Computed values

| Crystal | Space group | Method | Remark | Magnetic moment [μB per formula unit] |
|---|---|---|---|---|
| CoRh2Pb3 | Pmma | r2SCAN | - | 0.28 |
| KLu₂CuS₄ | Cmcm | r2SCAN | - | 0.00 |
| Zr₆O₂N | Pnnm | r2SCAN | - | 0.00 |
| Co5Ga | Cmmm | PBEsol | - | 6.76 |
| MgZnTe₂ | P4̄m2 | r2SCAN | - | 0.00 |
| Fe-langasite Ba₃Fe₃SbSi₂O₁₄ | - | r2SCAN | the magnetic order is undecided | 5.00 |
| Si₂Te₃ | P6₁22 | rev-vdW-DF2 | - | 0.00 |
| Mo₂ReSi₆ | I4/mmm | r2SCAN | - | 0.00 |